Computed values

formula & space group & system & method & remark & result \\
\hline
orthorhombic ordered Rb$_{0.8}$K$_{0.2}$I & Immm, no. 71 & neutral K antisite on the Rb site (site 2 of 2), 30-atom supercell, referenced to the pure elements & PET-OMat-S (machine-learned potential) & - & formation energy 0.0 eV \\
Ti3Fe8Al & P3m1 & Ta substituting for Ti (next to 1 Al, 12 Fe and 3 Ti), 1 in 9 & hybrid DFT (HSE06) & doubtful & density of states within about 0.4 eV of the Fermi level 0.362 states/eV per atom; spin polarisation near the Fermi level -5.67 %; net spin moment of the cell 47.4 μB; largest spin moment on one atom 2.743 μB \\
GeSe2O6 & Pa-3 & substitutional As on the Ge site (AsGe), in the growth that favours it most & r²SCAN with HSE06 band edges & - & formation energy with Fermi level at valence band top (charge +1) -2.52 eV; formation energy with Fermi level at valence band top (charge 0) 1.27 eV; formation energy with Fermi level at valence band top (charge -1) 4.76 eV \\
KBiS2 & R-3m & K on Bi's site & r²SCAN+rVV10 with HSE06 band edges & further charges may be stable & unpaired electrons (charge -1) 1; unpaired electrons (charge -2) 0.00 \\
PuPbRb2Br8 & P2/m & - & r²SCAN+U & - & theoretical least direct gap 0.51 eV; theoretical band gap with spin-orbit coupling 0.54 eV \\
ZrCo2Si2 & I4/mmm & - & DFT (r2SCAN) & - & plasma energy 4.4 eV; root mean square Fermi speed 0.49 ×10⁶ m/s; coupling weighted logarithmic mean phonon energy 25 meV; coupling weighted root mean square phonon energy 31 meV; lambda times mean square phonon energy 210 meV²; phonon energy below which half of lambda lies 21 meV \\
UTlCl6 & C2/m & - & r²SCAN+rVV10 & - & electrons per atom (filled shells, Cl 3p) 5.2; band centre from the valence band top (filled shells, Cl 3p) -2.27 eV \\
W2ReS4Se2 & Cm & - & vdW-DF2 & - & volume 21 Å³ per atom \\
AuKCO3 & Ibca & - & DFT (r2SCAN) & - & formation energy -1.4 eV per atom \\
TlAuSb & Pna21 & - & r²SCAN+rVV10 & - & elastic constant (C11) 102 GPa; elastic constant (C12) 40.0 GPa; elastic constant (C13) 47.3 GPa; elastic constant (C22) 92.3 GPa; elastic constant (C23) 46.1 GPa; elastic constant (C33) 97.5 GPa \\
TiScO & P4/nmm & - & DFT (r2SCAN) & - & bulk modulus 148 GPa \\
Hf(0001) on a LaScO3(001) substrate & - & - & r²SCAN+rVV10 & - & spacing 1.42 Å \\